DFT results

Within DFT (r2SCAN), Mn₃Y₃LiGe₂ (P-62m) is found to have a unit cell volume (9 atoms) of 183.4 Å³.

Li2Ca9Ni2Pd5N4 (Pmm2) was studied in DFT (r2SCAN), where its unit cell volume equals 399.7 Å³ and its number of atoms in the cell equals 22.

Within DFT-PBE, PbZn (R-3m) is found to have a unit cell volume (hexagonal axes, 6 atoms) of 149.9 Å³.

Mg₂CaSrLi₂Si₂N₆ (C2) was studied in DFT-PBEsol, where its unit cell volume equals 334.0 Å³ and its number of formula units Z equals 2.

Bi₄Dy₅Te (I4/m) was studied in DFT (r2SCAN), where its unit cell volume (20 atoms) equals 616.0 Å³ and its volume per atom equals 30.80 Å³.

TiAl₂PbO₆ (P-3m1) was studied in SevenNet-l3i5 (machine-learned potential), where its unit cell volume (Z = 1) equals 116.8 Å³.

FeLa₃O₆ (P3m1) was studied in DFT-PBE, where its unit cell volume (10 atoms) equals 151.0 Å³.

SnRbBr₃ (R3c) was studied in r2SCAN+rVV10, where its unit cell volume (hexagonal axes, Z = 6) equals 1103 Å³.

ZnGeO₃ (Amm2) was studied in PBE0+SOC, where its unit cell volume (10 atoms) equals 143.4 Å³.

Within r2SCAN+SOC, Al₄CuTi (Cmmm) is found to have a unit cell volume of 216.2 Å³ and a number of atoms in the cell of 12.

Within DFT-PBEsol, w-BN (P6₃mc) is found to have a unit cell volume (Z = 2) of 23.53 Å³ and a volume per atom of 5.883 Å³.

Hg₃Cs₂I₈ (Cm) was studied in PBE+D3, where its unit cell volume equals 1163 Å³ and its number of atoms in the cell equals 26.

GaAgSiSe₄ (I-4) was studied in DFT-PBEsol, where its unit cell volume (14 atoms) equals 343.9 Å³ and its volume per atom equals 24.56 Å³.

Within DFT (r2SCAN), Pu₆UO₁₂ (R-3) is found to have a unit cell volume (hexagonal axes, Z = 3) of 868.7 Å³.

Within SevenNet-l3i5 (machine-learned potential), RuIr5Ga4 (P4/mmm) is found to have a unit cell volume (10 atoms) of 144.7 Å³.

Within DFT-PBEsol, Zr₂MoN (Immm) is found to have a unit cell volume of 130.0 Å³, a number of formula units Z of 2 and a volume per atom of 16.25 Å³.

Zn₂HgSeTe₂ (P3m1) was studied in Stillinger-Weber (force field), where its unit cell volume equals 167.4 Å³ and its number of atoms in the cell equals 6.

Within PET-OMAD-S (machine-learned potential), Pd₃NiSi₈ (Pm-3m) is found to have a unit cell volume of 182.3 Å³, a number of formula units Z of 1 and a volume per atom of 15.19 Å³.

Zr3S4Te2 (P3m1) was studied in rev-vdW-DF2, where its unit cell volume equals 225.5 Å³ and its number of atoms in the cell equals 9.

GeBi₂Se₄ (R-3m) was studied in rev-vdW-DF2, where its unit cell volume (hexagonal axes, Z = 3) equals 539.0 Å³.

SrIrV2O8 (P-3m1) was studied in DFT (r2SCAN), where its unit cell volume (Z = 1) equals 176.8 Å³.

NdPtSn (P-62m) was studied in PET-OMat-S (machine-learned potential), where its unit cell volume (Z = 3) equals 209.8 Å³ and its volume per atom equals 23.32 Å³.

Within hybrid DFT (HSE06), BeCd₄Se₅ (I-4) is found to have a unit cell volume of 520.6 Å³ and a number of formula units Z of 2.

YTc4Si2 (Cmmm) was studied in r2SCAN+rVV10, where its unit cell volume equals 226.5 Å³ and its number of formula units Z equals 2.